Computed values

- MnTa2S6 (P-1): r²SCAN+rVV10 elastic constant (C11) 138 GPa, elastic constant (C12) 13.5 GPa, elastic constant (C13) 20.9 GPa, elastic constant (C22) 35.8 GPa, elastic constant (C23) 30.7 GPa, elastic constant (C33) 57.0 GPa
- GaAlPSb (I212121): r²SCAN lowest optical phonon at the zone centre (negative if imaginary) 86.97 cm⁻¹
- Ba5Re3O15Cl (P63cm), at 300 K: r²SCAN lattice thermal conductivity 0.76 W/(m K), isotopically pure lattice thermal conductivity 0.77 W/(m K), lattice thermal conductivity in 100 nm grains 0.69 W/(m K), lattice thermal diffusivity 0.40 mm²/s, isochoric heat capacity 1.92 MJ/(m³ K), heat capacity weighted anharmonic linewidth percent of frequency 4.0
- Ba6Sc2W3O18 (R-3m), electrons: HSE06+SOC Seebeck coefficient at 600 K (doping 1e+18 per cm³) -762 μV/K, Seebeck coefficient at 600 K (doping 1e+19 per cm³) -564 μV/K, Seebeck coefficient at 600 K (doping 1e+20 per cm³) -365 μV/K, Seebeck coefficient at 600 K (doping 1e+21 per cm³) -161 μV/K
- amorphous Sb40Se34Te26: r²SCAN+rVV10 (remark: a learned potential made the glass) density 5.49 g/cm³
- BeZnSb4 (P41), temperature: 300: r²SCAN lattice thermal conductivity along c at 300 K by the Boltzmann equation in r2SCAN 8.14 W/(m K)
- AgZn2GaO4 (Aem2): WC (remark: doubtful: it includes the strain energy of another functional's geometry) energy relative to the I-42m order 31.56 meV/atom
- TiRu2Al (P4/mmm), (110) surface, 4.3 Å film: DFT-LDA (remark: doubtful: it includes the strain energy of another functional's geometry) surface energy 2.75 J/m²
- Au2SiS3 (Pnnm): r²SCAN+rVV10 electron mass (along c) 0.33 m_e, electron mass (along a) 0.69 m_e, electron mass (along b) 1.0 m_e
- ZnRh2Se4 (Fd-3m): HSE06+SOC undoped conductivity over relaxation time (600 K) 0.00028 ×10¹⁸ per Ω m s, undoped conductivity over relaxation time (900 K) 0.019 ×10¹⁸ per Ω m s
- Y6PaO12 (R-3): r²SCAN energy of formation -3.77 eV per atom
- Sr2BiSbO6 (P21/c): r²SCAN shifted to the HSE06 gap+SOC onset of direct absorption at 1 per μm 3.56 eV, theoretical onset above band gap 0.73 eV, onset of direct absorption at 10 per μm 3.72 eV, direct absorption at 589 nm 0.00 per μm, efficiency of an ideal solar cell 0.5 μm thick by direct absorption 0.8 %
- In2TeS2 (I41md): r²SCAN and r²SCAN+rVV10 largest Pockels coefficient 2.11 pm/V, largest n3r 26.0 pm/V, largest n3r over the permittivity along the field 3.67 pm/V
- Li(NH3)BH4 (Pnma), V(N) defect, in equilibrium with the phases into which the crystal would decompose: r²SCAN+rVV10 with HSE06 band edges formation energy with Fermi level in mid gap 1.60 eV
- BaPt5 (P6/mmm): r²SCAN field gradient Vzz (Ba) 11.0 ×10²¹ V/m², field gradient's asymmetry (Ba) 0.00, quadrupole coupling size (Ba) 63.0 MHz, highest NQR line (Ba) 31.5 MHz
- (001)-oriented Sr3SnS4 surface (I4/mmm), terminated by Sr2S2 over SrSnS2, from the bulk band edges: HSE surface ionization energy 3.17 eV